RbNiAsBr$_{6}$ (P312) was studied in r²SCAN+U+rVV10, where its magnetic moment on the nickel atom equals 1.65 Bohr magnetons and its magnetic moment on the bromine atom equals 0.04 Bohr magnetons.
Within DFT-r2SCAN, Ag substituting for Pd (next to 8 Pd and 4 Ti) in ScTiPd6 (P4/mmm) (1 in 24) (remark: doubtful) is found to have a D(E) averaged from about 0.4 eV below to about 0.4 eV above E$_{F}$ of 0.394 states/eV per atom.
Within DFT-r2SCAN, LaY$_{2}$NO$_{2}$ (P$\bar{3}$m1) (remark: doubtful: the average over energy may be far from the value at the Fermi level itself, and can even change the other way) is found to have a D(E) averaged from about 0.2 eV below to about 0.2 eV above E$_{F}$ of 0.191 states/eV per atom.
Within DFT-r2SCAN, Mg$_{3}$Zn$_{2}$Se$_{5}$ (R$\bar{3}$m) is found to have a ΔH$_{f}$ of -1.07 eV per atom.
Within r²SCAN+rVV10, HgAsP (C2) is found to have a ΔH$_{f}$ of 0.10 eV per atom.
Ti$_{4}$ZnC$_{3}$ (P6$_{3}$/mmc) was studied in DFT-r2SCAN, where its Ti 3d partial density of states at the Fermi level per eV per Ti atom equals 0.40, its Zn 3d partial density of states at the Fermi level per eV per Zn atom equals 0.012 and its C 2p partial density of states at the Fermi level per eV per C atom equals 0.045.
Interstitial S in Cd2ZnS3 (Imm2) was studied in DFT-HSE06, where its E(+1/+2) - E$_{VBM}$ equals 0.35 eV, its E$_{CBM}$ - E(+1/+2) equals 2.02 eV, its E(0/+1) - E$_{VBM}$ equals 0.46 eV and its E$_{CBM}$ - E(0/+1) equals 1.91 eV.
Within DFT-r2SCAN, the (211) KBaSb surface (F$\bar{4}$3m) is found to have a surface formation energy of 0.46 J/m^2.
Within DFT-r2SCAN, DyTiGe (P4/nmm) is found to have a reflectivity (450 nm) of 51 %, a reflectivity (550 nm) of 45 %, a reflectivity (633 nm) of 47 % and a reflectivity (650 nm) of 46 %.
Within DFT-r2SCAN, ErFeB$_{4}$ (Pbam) is found to have a modulus of elasticity in shear of 197 GPa, a tensile modulus of 448 GPa, a Poisson ratio (ν) of 0.14, a crystal density of 7.88 g cm⁻³, a hydrostatic bulk modulus of 203 GPa and a universal anisotropic index of 0.13.
Within r²SCAN+rVV10, PaOTe (P4/nmm) is found to have a Pa 6d partial density of states at the Fermi level per eV per Pa atom of 0.13, a Pa 5f partial density of states at the Fermi level per eV per Pa atom of 1.16, an O 2p partial density of states at the Fermi level per eV per O atom of 0.008, a Te 5s partial density of states at the Fermi level per eV per Te atom of 0.003 and a Te 5p partial density of states at the Fermi level per eV per Te atom of 0.070.
Within DFT-r2SCAN, RhPt$_{2}$Ge$_{4}$ (R$\bar{3}$m) is found to have a lightness in the CIE L*a*b* color space of 75, an a* value of 3, a b* value of -3 and a metric chroma C*$_{ab}$ of 4.